First-principles data

Q: What does PBEsol+D3(BJ) give for cubic Mg₃CTe (Pm3̄m)?
A: The cell volume V is 86.79 Å³, the number of atoms in the cell is 5 and the volume per atom is 17.36 Å³.